Computed values

At the DFT-r2SCAN level, LaNi4B in P6/mmm shows an a-axis plasma energy of 2.4 eV and a plasma energy along the c axis of 4.8 eV.

According to DFT-r2SCAN, half-Heusler MgCuSb has a plasma energy ħω_p of 2.2 eV, a ⟨v_F²⟩^(1/2) of 0.58 ×10⁶ m/s, a density of states at the Fermi level for both spins of 0.11 per eV per atom, an electron-phonon coupling parameter λep of 0.11, an electron–phonon transport coupling constant λtr of 0.11 and a phonon energy at 50% of the integrated transport EPC strength λtr of 15 meV.